r2SCAN+U predicts that NiPtCr₂O₆ (R3, rhombohedral) has a cell volume V (hexagonal axes, 30 atoms) of 303.6 Å³.
PET-OMat-S (machine-learned potential) predicts that Ta₃Ni₅ (Cmmm, orthorhombic) has a conventional cell volume (16 atoms) of 215.0 Å³.
GGA-PBEsol gives TaSi₂C₃ (P3m1, trigonal) a conventional cell volume (Z = 1) of 69.46 Å³ and a volume per atom of 11.58 Å³.
HSE06+D3(BJ) gives HfTiTe₆ (Pm, monoclinic) a unit cell volume of 206.6 Å³ and a number of formula units Z of 1.
r²SCAN predicts that Sr3Y2Si3 (P21/c) has a conventional cell volume (64 atoms) of 1964 Å³.
GGA-PBEsol predicts that Mo₄RuPd₃ (P4mm, tetragonal) has a conventional cell volume (Z = 1) of 118.2 Å³.
r²SCAN gives Zr₂TaGe₂ (P4/mbm, tetragonal) a cell volume V (Z = 2) of 183.7 Å³.
r²SCAN gives LiHf₄Te₈ (C2/m, monoclinic) a unit-cell volume of 786.2 Å³ and a number of formula units Z of 2.
r²SCAN gives Sc₂SnN (R3̄m, rhombohedral) a unit cell volume (hexagonal axes, 12 atoms) of 203.8 Å³.
SCAN+rVV10 gives Cs₂RbTlCl₄ (I4/mmm, tetragonal) a unit-cell volume (16 atoms) of 602.4 Å³.
r²SCAN predicts that WCu2 (P6/mmm) has a volume of the unit cell of 38.56 Å³ and a number of formula units Z of 1.
SevenNet-0 (machine-learned potential) gives SrMgIn₄Pd₂ (Immm, orthorhombic) a unit cell volume (16 atoms) of 379.2 Å³ and a volume per atom of 23.70 Å³.
PBE+D3 gives orthorhombic GdAlO₃ a cell volume (20 atoms) of 208.2 Å³ and a volume per atom of 10.41 Å³.
PBE+D3 predicts that bct Sn (I4/mmm, tetragonal) has a cell volume V of 55.67 Å³ and a number of atoms in the cell of 2.
PET-OMAD-S (machine-learned potential) gives HfNb₂CN₂ (P3m1, trigonal) a volume of the conventional unit cell (Z = 1) of 66.07 Å³ and a volume per atom of 11.01 Å³.
r²SCAN gives CsMgF3 (Pm-3m) a unit cell volume of 73.32 Å³ and a number of atoms in the cell of 5.